Crystal	Symmetry	System	Functional	Remark	Result
C10H16Li4N2O10	P-1	holes	r2SCAN + SOC	The holes are so heavy that they may hop rather than move in bands, which the calculation assumes	thermopower S with 1e+18 carriers/cm³ at 900 K 807 μV/K; thermopower S with 1e+19 carriers/cm³ at 900 K 609 μV/K; thermopower S with 1e+20 carriers/cm³ at 900 K 410 μV/K; thermopower S with 1e+21 carriers/cm³ at 900 K 209 μV/K
LiSc2NbO6	R3	+3% isotropic strain within the (0001) plane	MACE-MPA-0 (machine-learned potential)	-	minimum optical phonon frequency ω_min at the Γ point (imaginary modes negative) 135.4 1/cm
CsSiS3	P-1	-	r2SCAN-L	-	formation energy -1.0 eV per atom
NbNi2Al8	Immm	+3% biaxial strain in the (100) plane	DFT-LDA	-	calculated band gap E_g 0.0 eV
TaPd	P4/nmm	-	r2SCAN meta-GGA	-	free-carrier plasma frequency 4.94 eV; root mean square (RMS) electron velocity on the Fermi surface 5.62 ×10⁵ m/s; ρ·λ 12.1 ×10⁻¹⁶ Ω m²; plasma frequency along the direction where it is lowest 3.73 eV; maximum plasma frequency 5.44 eV; ρλ along the most favorable axis 10.0 ×10⁻¹⁶ Ω m²
K6O2Te	P-31m	on the lattice of K6O2Se	DD-r2SCANH+SOC	-	calculated E_g (direct) 3.420 eV
Ac3Si2S8I	C2/c	I vacancy	DD-RSH-CAM	-	(+/-) level relative to the valence band maximum 3.48 eV; (+/-) level's depth below the conduction band minimum 1.13 eV
Li7NbN4	P4_2/nmc	-	r2SCAN meta-GGA	-	ΔE(VB1–VB2) 0.17 eV
La2Zn	I4/mmm	-	r2SCAN meta-GGA	-	shear modulus μ 23.5 GPa; Young's modulus 57.9 GPa; Poisson's ratio ν 0.23; D_calc 6.26 g cm⁻³; bulk modulus 35.9 GPa; elastic anisotropy index Aᵁ 0.43
Hf3AlC	Cmcm	-	r2SCAN meta-GGA	-	cell volume per atom 17 A^3/atom
YFe4B2	Cmmm	-	r2SCAN meta-GGA	-	V_zz(Y) -7.44 ×10²¹ V/m²; Y-site field-gradient asymmetry parameter 0.04; V_zz(B) 0.49 ×10²¹ V/m²; B-site field-gradient asymmetry parameter 0.07; magnitude of the B quadrupole coupling constant 0.477 MHz; highest zero-field quadrupole resonance frequency of the B nuclei 0.239 MHz
V5CrAl2	I4/mmm	-	r2SCAN meta-GGA	-	D(E_F) 0.58 per eV per atom
Hg2Ge2AsP3	C2	electrons	HSE06 + SOC	-	maximum power factor divided by relaxation time at room temperature 0.78 ×10¹⁰ W/(m K² s); maximum power factor divided by relaxation time at 600 K 2.1 ×10¹⁰ W/(m K² s); maximum power factor divided by relaxation time at 900 K 5.3 ×10¹⁰ W/(m K² s)
WPt8	I4/mmm	-	rev-vdW-DF2	-	density of states N(E) averaged over approximately E_F ± 0.2 eV 0.926 states/eV per atom
delta-Sb2Te	-	-	r2SCAN meta-GGA	-	calculated band gap E_g 0.0 eV
AgSi2P3	Cc	(13-3) surface	r2SCAN+rVV10	-	specific surface energy 0.9 J/m2
La4BiS7	P-4m2	-	OFR2	-	density of states N(E) averaged over approximately E_F ± 0.4 eV 0.221 states/eV per atom
MgZnCoF6	P-31c	-	r2SCAN+U	-	V_zz(F) -7.45 ×10²¹ V/m²; F-site field-gradient asymmetry parameter 0.42
CuAg2Zn3	C2/m	-	r2SCAN meta-GGA	-	formation energy 0.0 eV per atom
stannite-type Cu2ZnGeS4	-	+1.6% [001] uniaxial strain	HISS	-	minimum optical phonon frequency ω_min at the Γ point (imaginary modes negative) 86.82 1/cm
BeCdSSe	P3m1	-	HSE06 hybrid DFT	-	calculated band gap E_g 2.0 eV
BiCd3GaO6	R3m	-	r2SCAN meta-GGA	-	calculated E_g^dir 1.46 eV; calculated E_g (with SOC) 0.38 eV
Hf5Tl2B8	P-6m2	-	DFT (PBEsol)	-	formation energy -0.8 eV per atom
CsPaOS2	P2_1/m	T/K = 300	r2SCAN+rVV10	-	50% thermal conductivity accumulation frequency at 100 nm grain size 42 1/cm; 90% thermal conductivity accumulation frequency at 100 nm grain size 223 1/cm
KB6	Pm-3m	-	the RPA on the volume (on r2SCAN's orbitals)	-	V_0 (RPA) 10.69 A^3/atom
Ac2O3	Pnma	-	r2SCAN meta-GGA	-	formation energy -3.5 eV per atom
SrCa5O6	C2/m	point defect La_{Ca}, Wyckoff site 4h, x = 0, y = 0.17, z = 0.5, growth conditions giving the lowest defect formation energy	r2SCAN with HSE06 band edges	-	defect formation energy ΔH_D,q (q = +1, E_F = E_V) -3.78 eV; defect formation energy ΔH_D,q (q = 0, E_F = E_V) 1.38 eV
Ti2VAl5B16	P6/mmm	-	r2SCAN with the coupling to phonons	-	linear specific heat coefficient at the r2SCAN level 14.92 mJ/(mol K²)
LaCuZnP2	P3m1	-	HSE06 + SOC	-	intrinsic σ/τ at room temperature 0.00022 ×10¹⁸ per Ω m s; intrinsic σ/τ at 600 K 0.070 ×10¹⁸ per Ω m s; intrinsic σ/τ at 900 K 0.62 ×10¹⁸ per Ω m s
Ni13OsO14	R-3	-	r2SCAN+U	-	formation energy -1.1 eV per atom
ZnWN2	P6_3mc	at 10 gigapascals	DFT-LDA	-	density of states N(E) averaged over approximately E_F ± 0.2 eV 0.024 states/eV per atom
MgHf2Co2	P4/mbm	-	r2SCAN meta-GGA	-	5d orbital population per Hf atom (occupied states) 3.3; E_F-referenced center of mass of the occupied Hf 5d partial DOS -2.25 eV; 3d orbital population per Co atom (occupied states) 7.9; E_F-referenced center of mass of the occupied Co 3d partial DOS -1.87 eV